crystal & space group & case & functional & remark & result \\
\hline
Cd6STe5 & P3m1, No. 156 & - & PBEsol & - & minimum optical phonon frequency ω_min at the Γ point (imaginary modes negative) 20.70 1/cm; optical absorption threshold at 10 per micron 2.261 eV; R at 589 nm 28.53 %; refractive index n (λ = 589 nm) 3.246; imaginary refractive index (589 nm) 0.372; refractive index n (λ = 193 nm) 1.417 \\
InGaBP3 & P3m1, No. 156 & - & PBEsol & - & minimum optical phonon frequency ω_min at the Γ point (imaginary modes negative) 55.10 1/cm \\
Fe2Ga2S5 & P-3m1, No. 164 & uniaxial strain ∥ [11-20]: +1.2% & rVV10 & not the ground state & minimum optical phonon frequency ω_min at the Γ point (imaginary modes negative) 34.81 1/cm \\
Mo2RhCu & Pmmm & - & PET-MAD-S 1.6 (machine-learned potential) & - & minimum optical phonon frequency ω_min at the Γ point (imaginary modes negative) 92.40 1/cm \\
ScIn2Al & P4/mmm & on the lattice of YIn2Al & r2SCAN & - & minimum optical phonon frequency ω_min at the Γ point (imaginary modes negative) 75.37 1/cm; ρph(300 K) in the ab plane 17.84 micro-ohm cm; 300 K lattice-scattering resistivity along c 20.62 micro-ohm cm; electron-phonon coupling parameter 0.592; electronic mean free path at T = 300 K 7.150 nm \\
AuCd-type MoPt & - & biaxially strained by -2.4% in the (010) plane & PBEsol & - & minimum optical phonon frequency ω_min at the Γ point (imaginary modes negative) 97.12 1/cm \\
zircon-type gadolinium orthoarsenate & - & +1.12% [110]/[001] shear strain & PET-OMat-S (machine-learned potential) & - & minimum optical phonon frequency ω_min at the Γ point (imaginary modes negative) 84.93 1/cm \\
Ti4Si3GeTe4 & I-42m, No. 121 & - & PBEsol & - & minimum optical phonon frequency ω_min at the Γ point (imaginary modes negative) 93.25 1/cm \\
HgZnSeTe & R3m, No. 160 & - & r2SCAN & - & minimum optical phonon frequency ω_min at the Γ point (imaginary modes negative) 18.40 1/cm \\
Nb2CrZn & P4/mmm, No. 123 & in the unit cell of Nb2MoZn & PET-OMat-S (machine-learned potential) & - & minimum optical phonon frequency ω_min at the Γ point (imaginary modes negative) 109.8 1/cm \\
Sc2Zr2FeRuCo2 & I4mm & - & HSE06 & - & minimum optical phonon frequency ω_min at the Γ point (imaginary modes negative) 133.2 1/cm \\
TaRu2 & Cmmm, No. 65 & - & PBEsol & - & minimum optical phonon frequency ω_min at the Γ point (imaginary modes negative) 98.09 1/cm \\
Ta6Cr2FeCo3 & Immm, No. 71 & - & PBEsol & - & minimum optical phonon frequency ω_min at the Γ point (imaginary modes negative) 93.33 1/cm \\
BaSrMg & F-43m & - & HSE06 & - & minimum optical phonon frequency ω_min at the Γ point (imaginary modes negative) 82.67 1/cm \\
Li2BaP2 & I4/mmm, No. 139 & - & PET-MAD-S 1.6 (machine-learned potential) & - & minimum optical phonon frequency ω_min at the Γ point (imaginary modes negative) 122.9 1/cm \\
nickel disilicide & Fm-3m, No. 225 & - & vdW-DF3-opt2 & - & minimum optical phonon frequency ω_min at the Γ point (imaginary modes negative) 299.0 1/cm \\
LaV2Si2C & P4/mmm, No. 123 & - & LDA & - & minimum optical phonon frequency ω_min at the Γ point (imaginary modes negative) 162.8 1/cm \\
ordered Hf0.5Ti0.5Ge & P2/m, No. 10 & - & PET-OMat-S (machine-learned potential) & - & minimum optical phonon frequency ω_min at the Γ point (imaginary modes negative) 70.86 1/cm \\
Cu3InC & Pm-3m, No. 221 & in the unit cell of Ni3InC & PBEsol & - & minimum optical phonon frequency ω_min at the Γ point (imaginary modes negative) 64.22 1/cm \\
BaCdO2 & R-3m, No. 166 & - & PET-OMAD-S (machine-learned potential) & - & minimum optical phonon frequency ω_min at the Γ point (imaginary modes negative) 78.68 1/cm \\
In4GaAl3P8 & I-4m2, No. 119 & - & r2SCAN & - & minimum optical phonon frequency ω_min at the Γ point (imaginary modes negative) 58.29 1/cm; directionally averaged lattice thermal conductivity κL at 300 K 32.11 W/(m·K); κ_lat ⊥ c at 300 K 33.33 W/(m·K); c-axis component of the lattice thermal conductivity tensor at 300 K 29.68 W/(m·K); Tr(κL)/3 at 300 K with zero isotopic mass variance 32.33 W/(m·K) \\
RuCuAl2 & Fm-3m & - & HSE06 & - & minimum optical phonon frequency ω_min at the Γ point (imaginary modes negative) 153.9 1/cm \\
FeSi2 & Fm-3m & +1.2% biaxial strain in the (001) plane & PET-OMat-S (machine-learned potential) & - & minimum optical phonon frequency ω_min at the Γ point (imaginary modes negative) 293.7 1/cm \\
InAl3P2SbAs & Amm2 & at 3 GPa & SG4 & - & minimum optical phonon frequency ω_min at the Γ point (imaginary modes negative) -31.39 1/cm \\